First-principles data

Formula & Space group & Method & Result \\
\hline
triclinic CsFeO$_{6}$Si$_{2}$ & P1 & r2SCAN+U & largest site-resolved magnetic moment 3.73 Bohr magnetons; magnetization 0.00 T; E(lowest non-FM order) − E(FM) -114.3 meV per magnetic atom \\
triclinic Fe$_{6}$Na$_{3}$O$_{10}$ & P1 & r2SCAN+U & largest site-resolved magnetic moment 4.00 Bohr magnetons; E(lowest non-FM order) − E(FM) -24 meV per magnetic atom \\
triclinic CoF$_{6}$Mn$_{2}$ & P$\bar{1}$ & r2SCAN+U & largest site-resolved magnetic moment 4.23 Bohr magnetons; magnetization 0.72 T; E(lowest non-FM order) − E(FM) -18 meV per magnetic atom \\
hexagonal AlBa$_{2}$FeO$_{6}$ & P6$_{3}$mc & r2SCAN+U & largest site-resolved magnetic moment 2.83 Bohr magnetons; magnetization 0.00 T; E(lowest non-FM order) − E(FM) -5 meV per magnetic atom \\